At the r2SCAN shifted to the HSE06 gap level, henmilite B2Ca2CuH12O12 (space group P-1, no. 2) shows a refractive index at 589 nm (at 7° from b) of 1.56, a refractive index at 589 nm (at 35° from c) of 1.59 and a refractive index at 589 nm (at 38° from a) of 1.60.
At the r2SCAN shifted to the HSE06 gap level, Bi2CuNbO6 (space group P21/c, no. 14) shows a refractive index at 589 nm (at 15° from c) of 2.63, a refractive index at 589 nm (along b) of 2.64 and a refractive index at 589 nm (at 44° from a) of 2.75.
At the r2SCAN+rVV10 shifted to the HSE06 gap level, CrCs2CuS4 (space group C2/c, no. 15) shows a calculated onset above band gap of 0.09 eV, an onset of direct absorption at 10 per μm of 2.29 eV, a direct absorption at 589 nm of 6.2 per μm and an efficiency of an ideal solar cell 0.5 μm thick by direct absorption of 24.5 %.
At the r2SCAN+rVV10 level, the (110) surface of LiAgF4 (space group Cmc21) shows a surface semilocal ionisation energy of 9.09 eV and a surface semilocal electron affinity of 7.17 eV.
At the HSE06 + SOC level, NbRhSi (space group Pnma, no. 62) shows a undoped conductivity over relaxation time (300 K) of 63 ×10¹⁸ per Ω m s, a undoped conductivity over relaxation time (600 K) of 65 ×10¹⁸ per Ω m s and a undoped conductivity over relaxation time (900 K) of 68 ×10¹⁸ per Ω m s.
According to DFT (r2SCAN), HPbY (space group P-6m2, no. 187) has a quadrupole coupling size (H) of 0.046 MHz and a highest NQR line (H) of 0.034 MHz.
According to DFT (r2SCAN), O19Os4Sr7 (space group C2/m, no. 12) has an elastic constant (C44) of 52.4 GPa, an elastic constant (C55) of 68.7 GPa, an elastic constant (C66) of 38.2 GPa and an elastic constant (C35) of 2.5 GPa.
According to r2SCAN+rVV10, Se6SiZr2 (space group Pm, no. 6) has a density of 4.80 g/cm³, an energy above competing phases of 44 meV/atom and a cohesive energy of 4.84 eV/atom.
At the r2SCAN+rVV10 level, Cl6OSr4 (space group P63mc, no. 186) shows an elastic constant (C11) of 68.9 GPa, an elastic constant (C12) of 34.1 GPa, an elastic constant (C13) of 27.5 GPa, an elastic constant (C33) of 60.5 GPa and an elastic constant (C44) of 15.5 GPa.
According to hybrid DFT (HSE06), C12H36Br8N6O2Pd3 (space group P-1, no. 2) has a calculated least direct gap of 3.04 eV and a calculated band gap with spin-orbit coupling of 2.97 eV.
According to DFT (r2SCAN), Sr3TeO6 (space group P21/c) (at 600 K) has a median free path (heat carriers) of 8.5 nm, a median speed (heat carriers) of 2.9 km/s and a median lifetime (heat carriers) of 2.7 ps.
According to PBEsol+DMFT at 600 K with a fixed double counting, Co5Ni3 (space group Im-3m, no. 229) (double counting: fixed, bands: pbesol, kelvin: 600) has a magnetic ions' share of the states at the poorer edge of the gap by DMFT, taken as 0 if there is no gap or a wide band sets it of 0.00 % and a mean lasting moment of the Co atoms by DMFT of 1.27 μB.
At the DFT (r2SCAN) level, AuInMg4 (space group Pmmm, no. 47) shows a mean Bader basin volume (Mg) of 8.4 Å³, a mean Bader basin volume (Au) of 48.9 Å³ and a mean Bader basin volume (In) of 50.8 Å³.
At the DFT-PBEsol level, Ba3Cu2Mg2Sb4 (space group P-3m1, no. 164) shows an elastic constant C33 of 68.94 GPa, an elastic constant C44 of 31.00 GPa, a Poisson's ratio (Hill average) of 0.233, a longitudinal speed of sound in a polycrystal of 3.915 km/s, a transverse speed of sound in a polycrystal of 2.310 km/s and an elastic Debye temperature of 246.6 K.
According to DFT (r2SCAN), SrGaO(BO3) (space group Pccn) has a strongest infrared line of 1209 cm-1, a strongest infrared line's intensity of 1142 km/mol, a total infrared intensity of 4564 km/mol and a highest polar longitudinal frequency of 1372 cm-1.
At the DFT (r2SCAN) level, CuIrLa2 (space group Amm2, no. 38) shows a calculated band gap with spin-orbit coupling of 0.00 eV.
At the PET-OMAD-S (machine-learned potential) level, Sc6AlSnC2 (space group Fm-3m) shows a transverse speed of sound in a polycrystal of 4.596 km/s and an elastic Debye temperature of 575.5 K.
At the evGW0@r2SCAN level, C2NaSe2 (space group C2/m, no. 12) shows a calculated smallest direct gap of 2.368 eV.
According to DFT (r2SCAN), Al9Ir2La(20-21) (space group P6/mmm, no. 191) has a work function of 4.30 eV.
At the DFT (r2SCAN) level, B4MoNb2Ti3 (space group Amm2, no. 38) shows a mean Bader basin volume (Ti) of 10.0 Å³, a mean Bader basin volume (Nb) of 14.1 Å³, a mean Bader basin volume (Mo) of 15.1 Å³ and a mean Bader basin volume (B) of 11.3 Å³.
According to r2SCAN+U, Cr2O12P3 (space group R-3c, no. 167) has a mean on site force constant (Cr) of 385 N/m, a mean on site force constant (P) of 781 N/m and a mean on site force constant (O) of 315 N/m.
According to hybrid DFT (HSE06), a neutral oxygen vacancy (next to 1 Ge, 1 Hf and 1 Sn) in Ge2HfO8Sn (space group C2/m, no. 12) (periodic cell with 36 atoms) has a calculated widest gap near the Fermi level of 2.867 eV and a calculated gap between filled and empty levels of 2.867 eV.
According to DFT-PBEsol, As3Pd4Sr2 (space group I-4m2, no. 119) (biaxial ε∥ = -1%, (001) plane) has a calculated band gap of 0.00 eV.
According to r2SCAN+rVV10, the NbP(103) [I41md]/IrGe(001) [Pnma] interface has a work of separation of 2.16 J/m², a shortest distance across of 2.31 Å and a contact potential of 0.229 eV.